Computed values

## Co₃Sc₂Si [P6₃/mmc]
r2SCAN results
hyperbolic window width ΔE: 0.00 eV
metric chroma (C*): 3
CIELAB L*: 80
redness (a*): 2
colour coordinate b*: 3
minimum ħω_p over polarizations: 1.57 eV

## Ba₂GdInSe₅ [Cmc2₁]
r2SCAN+rVV10 results
Ba root mean square displacement (1D RMSD) at 298 K: 0.108 Å
Gd root mean square displacement (1D RMSD) at 298 K: 0.098 Å
In root mean square displacement (1D RMSD) at 298 K: 0.117 Å
Se root mean square displacement (1D RMSD) at 298 K: 0.107 Å

## GePtSiY₂ [C2/m]
HSE06 results
calculated energy gap: 0.00 eV

## CaPtRhO6 [P-31c]
r2SCAN results
saturation magnetic polarisation Js: 0.30 T
spin polarisation at the Fermi level: -99 %

## indium phosphide (110)/zinc telluride (110) interface
HSE06 results
remark: this method missed its lab check
conduction band offset ΔEc (positive if lower in the substrate): -1.06 eV

## CoMnN₂Sr [C2]
r2SCAN results
magnetization M: 0.00 μB/atom

## S₂SnTe₃Y₆ [C2/m]
r2SCAN+rVV10 results
ε2^inter(0.5 eV): 22
ε2^inter(0.75 eV): 13
ε2^inter(1 eV): 7.3
ε2^inter(1.25 eV): 11
ε2^inter(1.5 eV): 11
ε2^inter(2 eV): 8.0

## SSe₂Zr [P2₁/m]
r2SCAN+rVV10 results
energy above the convex hull: 45 meV atom⁻¹
cohesive energy: 4.90 eV per atom
density: 4.97 g/cc

## Ge₃La₂Mg₆ [P6̄2m]
PBEsol results
average volume per atom: 22.9 A^3/atom

## MgZr(PO₄)₂·4H₂O [P1̄]
r2SCAN shifted to the HSE06 gap results
RI (long-wavelength limit): 1.60
optical permittivity ε_opt: 2.57
index of refraction n for 589 nm light: 1.62
static electronic birefringence: 0.027
double refraction for 589 nm light: 0.029
Abbe number: 57
experimental value: MgZr(PO4)2(H2O)4 (phase not stated): refractive index 1.622 (at 589 nm, middle principal value)

## AlO₆WY [P3̄1c]
r2SCAN results
bulk elastic modulus: 171 GPa

## CuO₇Y₄ [C2/m]
HSE06 results
maximum magnitude of the atomic-sphere moment μ(Cu): 0.65 μB

## Ta₂Te [P4/nmm]
anisotropic Eliashberg theory in PBEsol, with spin-orbit coupling results
anisotropic Eliashberg Tc with SOC: 2.7 K

## Al₈CaMn₄ [I4/mmm]
r2SCAN results
elastic constant C11: 205 GPa
elastic constant C12: 23.7 GPa
elastic constant C13: 29.1 GPa
elastic constant C33: 164 GPa
elastic constant C44: 63.7 GPa
elastic constant C66: 55.6 GPa

## AgKO₂ [C2/c]
SevenNet-l3i5 (machine-learned potential) results
lowest optical-branch frequency at the BZ center (negative for an imaginary mode): 83.85 cm^-1

## Bi4Ge3O12 [I-43d], Sn on Bi's site, in the growth that favours it most
r2SCAN with HSE06 band edges results
E_f(q = +1, EF = E_VBM): -0.59 eV
E_f(q = 0, EF = E_VBM): 1.58 eV
E_f(q = -1, EF = E_VBM): 3.95 eV

## Hf₂SnY [Cmcm], (010) face, terminated by Y over Sn
r2SCAN results
work function Φ: 2.75 eV

## film of NbNi₃ on O-terminated diamond (100)
r2SCAN with HSE06 band edges results
remark: this method failed its lab check
n-SBH: 3.00 eV
p-SBH: 2.30 eV

## CoF₄Sr [I4/mcm]
r2SCAN+U results
mn* parallel to the (001) plane: 2.2 m_e
electron effective mass along the c axis: 4.1 m_e

## Nb8V [I4/mmm]
r2SCAN results
density: 8.31 g/cc
energy relative to competing phases: 24 meV atom⁻¹
cohesive energy: 6.22 eV per atom
density of states at the Fermi level: 1.23 per eV per atom

## Rb8Br5Cl3 [R-3m]
r2SCAN + spin-orbit coupling results
spin-splitting energy ΔE (VB): 0.00 meV
linear-in-k valence-band spin-splitting parameter: 0.00 eV Å
magnitude of the conduction-band spin splitting: 0.00 meV
conduction-band spin-splitting coefficient α: 0.00 eV Å

## CLaMn₂Si₂Y [Cm]
r2SCAN results
electronic density of states at the Fermi level N(EF): 0.21 per eV per atom

## R-3m NaErS2(10-11) on Pnma MoO3(100)
r2SCAN+rVV10 with HSE06 band edges results
remark: 4f levels left out
valence band offset ΔEv (positive if lower in the substrate): 2.64 eV
conduction band offset ΔEc (positive if lower in the substrate): 2.58 eV

## FePt₈V₂ [C2/m]
r2SCAN + spin-orbit coupling results
spin magnetization μ₀M: 0.14 T

## Co₅HfZr₄ [P4/mmm]
r2SCAN results
real part of the dielectric function at 633 nm: 8.7
ε2 at 633 nm: 16

## C₁₀H₁₂N₂NiO₆S₂ [P1̄]
r2SCAN+rVV10 results
local magnetic moment on N: 0.04 μB
local magnetic moment on Ni: 1.67 μB

## CdGaAsS [R3m]
HSE06 results
calculated lowest direct bandgap: 1.35 eV
density: 4.99 g/cc
energy relative to competing phases: 13 meV atom⁻¹

## Nb₄Ti₄Zn [I4/mmm]
r2SCAN+rVV10 results
near-Fermi-level density of states (DOS, window half-width ≈ 0.2 eV): 1.198 states/eV per atom

## BaF₆Sn₂ [C2/c]
r2SCAN results
principal component of the electric field gradient at the barium site: -6.98 ×10²¹ V/m²
asymmetry parameter of the electric field gradient at Ba: 0.94
magnitude of CQ(Ba): 39.9 MHz
highest-frequency Ba NQR line: 22.7 MHz
principal component of the electric field gradient at the tin site: -26.8 ×10²¹ V/m²
asymmetry parameter of the electric field gradient at Sn: 0.09

## B₂Co₅MnSc₂ [P4/mbm]
r2SCAN results
bulk elastic modulus: 173 GPa

## Sn₂YZn [P4/mmm]
r2SCAN results
elastic constant C11: 88.5 GPa
elastic constant C12: 60.3 GPa
elastic constant C13: 49.2 GPa
elastic constant C33: 103 GPa
elastic constant C44: 21.2 GPa
elastic constant C66: 35.9 GPa

## Fr4NpF10 [I4/m]
r2SCAN+U results
energy above the convex hull: 0.0 meV atom⁻¹
density: 5.88 g/cc